DFT results

| formula | symmetry | case | theory | remark | calculated energy band gap [eV] | expt. |
|---|---|---|---|---|---|---|
| CeCaLi6O6 | P-31c | - | HSE06 | - | 4.52 | - |
| Pu2H3Cl | P-3m1 | - | r²SCAN | - | 0.00 | - |
| K5CuO4 | Cccm | - | r²SCAN+U | - | 1.62 | - |
| Sn2MgBaSe6 | C2/m | - | r²SCAN | - | 1.31 | - |
| zircon VErO4 | - | - | LDA | 4f levels left out | 2.92 | - |
| Hg3Se2Br2 | C2/m | at the r2SCAN+rVV10 geometry | G0W0@r²SCAN | - | 2.70 | band gap = 2.22 eV (direct) |
| Na2Li2PbSb2 | - | (10-11) film, about 8 Å thick (on the ordered crystal's own axes), with Cu for the outermost Li | HSE06 | - | 0.64 | - |
| Pt3Pd3Rh2 | Pmmm | - | r²SCAN | - | 0.00 | - |
| Ga3Pd2RhY3 | P-62m | - | LAK | - | 0.00 | - |
| HfPu2K2Se6 | C2/m | - | HSE06 | - | 2.20 | - |
| HgTe0.257S0.743 | F-43m | random substitutional alloy | HSE06 | - | 0.17 | - |
| BiPd6Te | P4/mmm | - | r²SCAN | - | 0.00 | - |